DFT results

Compound & Space group & Functional & Frohlich binding (hole) [meV] & Frohlich binding (electron) [meV] \\
\hline
ordered BaZr0.5Ti0.5O3 & Fm-3m, no. 225 & DFT-r2SCAN & 264 & 179 \\
Zn3MoN4 & Pmn21 & DFT-r2SCAN & 88 & 91 \\
Ruddlesden-Popper barium orthostannate & I4/mmm, no. 139 & DFT-r2SCAN & 237 & 106 \\
lanthanum vanadate (LaVO4) & P4/nbm, no. 125 & DFT-r2SCAN & 281 & 166 \\